Calculated properties

Formula, Symmetry, Case, Functional, E_sol(B_C) [eV], Enthalpy of solution of B substituting for C at the solubility limit [eV], Misfit volume of substitutional boron on the carbon sublattice [Å^3]
Ti3NbC2, R-3m, single boron impurity atom, DFT-r2SCAN, -1.35, 0.46, 2.3